Computed values

ZnSc2GeO6 (space group R3)
functional: r2SCAN
elastic stiffness constant C<sub>11</sub>: 307 GPa
elastic stiffness constant C<sub>12</sub>: 152 GPa
elastic stiffness constant C<sub>13</sub>: 80.4 GPa
elastic stiffness constant C<sub>33</sub>: 206 GPa
elastic stiffness constant C<sub>44</sub>: 61.8 GPa
elastic stiffness constant C<sub>14</sub>: 18.0 GPa

TiVGeC (space group P-3m1)
functional: r2SCAN
elastic stiffness constant C<sub>11</sub>: 317 GPa
elastic stiffness constant C<sub>12</sub>: 105 GPa
elastic stiffness constant C<sub>13</sub>: 118 GPa
elastic stiffness constant C<sub>33</sub>: 333 GPa
elastic stiffness constant C<sub>44</sub>: 151 GPa
elastic stiffness constant C<sub>14</sub>: -4.3 GPa

CaAsP (space group Pm)
functional: r2SCAN
elastic stiffness constant C<sub>46</sub>: 2.4 GPa

La2Cu2Ag (space group P4/mbm)
functional: r2SCAN
elastic stiffness constant C<sub>11</sub>: 65.9 GPa
elastic stiffness constant C<sub>12</sub>: 56.4 GPa
elastic stiffness constant C<sub>13</sub>: 53.3 GPa
elastic stiffness constant C<sub>33</sub>: 85.2 GPa
elastic stiffness constant C<sub>44</sub>: 20.7 GPa
elastic stiffness constant C<sub>66</sub>: 20.5 GPa